Computed values

Q: What does r2SCAN give for K2Cr3As3 in Pm?
A: The unit cell volume is 385.8 Å³ and the number of atoms in the cell is 16.

Q: What does r2SCAN give for orthorhombic SnGeO4 in Cmmm?
A: The unit cell volume is 128.7 Å³ and the number of formula units Z is 2.

Task: estimate the r2SCAN+rVV10 result for trigonal Y3Sb2S in P-3m1.
Answer: unit cell volume (6 atoms) 159.2 Å³

Task: estimate the PBEsol result for monoclinic Al6C3Te2S in C2.
Answer: unit cell volume 418.7 Å³ and number of formula units Z 2